Calculated properties

## Ca4PdCu (C2/c)
DFT (r2SCAN) results
cell volume (24 atoms): 699.4 Å³